Task: estimate the r²SCAN result for Zr3Ru4Al (space group R-3m, no. 166).
Answer: wavelength of the dip in reflectivity 690 nm and R at the reflectance dip 47 %

Task: estimate the r²SCAN result for Sc3Pt3CuGe2 (space group P-62m, no. 189).
Answer: wavelength of the dip in reflectivity 620 nm and R at the reflectance dip 43 %

Q: What does r²SCAN give for Mg4ZrTa3N8 (space group R-3m, no. 166)?
A: The wavelength of the dip in reflectivity is 580 nm and the R at the reflectance dip is 6 %.

Q: What does r²SCAN give for Hf3ZrCu2 (space group P4mm, no. 99)?
A: The wavelength of the dip in reflectivity is 610 nm and the R at the reflectance dip is 52 %.

Q: What does r²SCAN give for MoCrCo (space group Imma, no. 74)?
A: The wavelength of the dip in reflectivity is 470 nm and the R at the reflectance dip is 60 %.

Task: estimate the r2SCAN+U result for CaPd3V4O12 (space group R-3, no. 148).
Answer: wavelength of the dip in reflectivity 440 nm and R at the reflectance dip 25 %

Task: estimate the r²SCAN result for Sr4PdPt3 (space group Pmm2, no. 25).
Answer: wavelength of the dip in reflectivity 580 nm and R at the reflectance dip 40 %

Task: estimate the r²SCAN result for CaPtInSn (space group Cmc2_1, no. 36).
Answer: wavelength of the dip in reflectivity 520 nm and R at the reflectance dip 48 %

Q: What does r²SCAN give for Sr4YIn5 (space group P4/mmm, no. 123)?
A: The wavelength of the dip in reflectivity is 520 nm and the R at the reflectance dip is 56 %.

Q: What does r²SCAN give for Y4NiSeS2 (space group P2/m, no. 10)?
A: The wavelength of the dip in reflectivity is 470 nm and the R at the reflectance dip is 28 %.

Q: What does r²SCAN give for YbAuSi (space group Imm2)?
A: The wavelength of the dip in reflectivity is 460 nm and the R at the reflectance dip is 42 %.

Q: What does r2SCAN+rVV10 give for Ag2Te2S (space group C2/m, no. 12)?
A: The wavelength of the dip in reflectivity is 530 nm and the R at the reflectance dip is 22 %.